{"compound": "a-Ga2O3", "system": "Cl_{O}, site-averaged, E_F at the VBM, chemical potentials referenced to molecular Cl2 and O2", "method": "HSE06 hybrid DFT", "remark": "this method failed its lab check; a learned potential made the glass; the carrier often lies away from the defect", "formation energy (charge -1) [eV]": 7.23}
{"compound": "a-Si4N2O5", "system": "Al_{Si}, Δμ_Al = 0 (fcc Al), Δμ_Si = 0 (elemental Si), E_F − E_VBM = 0, site average", "method": "r2SCAN meta-GGA", "remark": "the same calculation in HSE06 failed its lab check in oxides; a learned potential made the glass", "formation energy (charge 0) [eV]": 1.62, "formation energy (charge -1) [eV]": 2.03}
{"compound": "amorphous Al2SiO5", "system": "interstitial O, mean over sites, Fermi level at the valence band's top, against O2 molecules", "method": "r2SCAN meta-GGA", "remark": "the same calculation in HSE06 failed its lab check; a learned potential made the glass", "formation energy (charge +1) [eV]": 0.79, "formation energy (charge 0) [eV]": 0.95, "formation energy (charge -1) [eV]": 2.34, "formation energy (charge -2) [eV]": 3.55}
{"compound": "a-WO3", "system": "N_{O}, site-averaged, E_F at the VBM, chemical potentials referenced to molecular N2 and O2", "method": "r2SCAN meta-GGA", "remark": "the same calculation in HSE06 failed its lab check; a learned potential made the glass", "formation energy (charge +1) [eV]": 2.79, "formation energy (charge 0) [eV]": 4.81, "formation energy (charge -1) [eV]": 5.96}